Simulation summary

crystal	space group	system	theory	result	experimental value
RbHgInI4	C2/m	-	r²SCAN+rVV10	energy above hull (E_hull) 64 meV per atom; cohesive energy per atom 2.24 eV per atom; density 4.75 g/cc; SOC-corrected formation energy -0.786 eV per atom	-
Ni7In2GaAs2	C2/m	-	r²SCAN	magnitude of e²qQ/h at the Ga site 4.55 MHz; max. NQR freq. (Ga) 2.28 MHz; electric field gradient V_zz at As -6.25 ×10²¹ V/m²; As-site field-gradient asymmetry parameter 0.02; magnitude of e²qQ/h at the As site 47.0 MHz; max. NQR freq. (As) 23.5 MHz	-
VCo4Ga3	Cmcm	at 10 GPa	GGA-PBEsol	electronic DOS in a window of about ±0.4 eV centered on the Fermi energy 0.743 states/eV per atom; spin polarisation in the vicinity of the Fermi level 27.84 %; largest atomic spin magnetic moment 0.515 μ_B	-
SrRhAsF	P4/nmm	-	r²SCAN	current spin polarization 22 %	-
Ba3Ga3NbSi2O14	P321	electrons	HSE06 + SOC	thermopower S with 1e+18 carriers/cm³ at 900 K -731 μV/K; thermopower S with 1e+19 carriers/cm³ at 900 K -533 μV/K; thermopower S with 1e+20 carriers/cm³ at 900 K -335 μV/K; thermopower S with 1e+21 carriers/cm³ at 900 K -143 μV/K	-
Al2PN	I-42d	temperature: 300, grain: 20	r²SCAN	lattice thermal conductivity along the c axis at 300 K (BTE, r2SCAN) 66.84 W/m-K	-
Be2GeSiN4	I-42m	-	DD-RSH-CAM with spin-orbit coupling	computed band-gap energy 5.3 eV	-
BiMoO4F	C2/m	(001) surface, Bi-terminated, with O2F beneath	r²SCAN	E_surf 0.3 J/m²	-
SrPtAs	I41md	(100) surface, 12.8 Å film	r²SCAN	work function 3.2 eV	-
Hf2MoRu5B2	P4/mbm	-	r²SCAN	occupation n_2p per B atom 2.5; occupied B 2p band centre relative to E_F -4.50 eV	-
CsErP2O7	P2_1/c	calculated at 300 K	r²SCAN	third-order force as a percentage of the second-order force for classical thermal displacements 13	-
Ti3NbCo4Si4	Pm	-	GGA-PBEsol	E_form -0.4 eV per atom	-
rubidium superoxide	Immm	-	r²SCAN	energy above hull (E_hull) 0.0 meV per atom; cohesive energy per atom 3.08 eV per atom; density 3.31 g/cc	RbO2 (I4/mmm): density = 3.06 g/cm³
NaMnBO3	C2/c	-	r²SCAN+U	energy above hull (E_hull) 16 meV per atom; density 3.51 g/cc	-
La4GeSeS2	P2/m	-	HSE06	computed band-gap energy 0.0 eV	-
Y4Pt4O13	Imm2	-	r²SCAN	shear modulus 90 GPa; tensile modulus 233 GPa	-